Computed values

r2SCAN on a learned potential's paths run on beta-zinc molybdenum oxide, V_Zn migration, ion charge: 2, path: the easiest that leads in all three directions finished: energy barrier for 3D migration = 1.69 eV
r2SCAN on a learned potential's paths run on hcp metallic silver (space group P63/mmc, no. 194), V_Ag migration, path: the easiest that leads in all three directions finished: energy barrier for 3D migration = 0.60 eV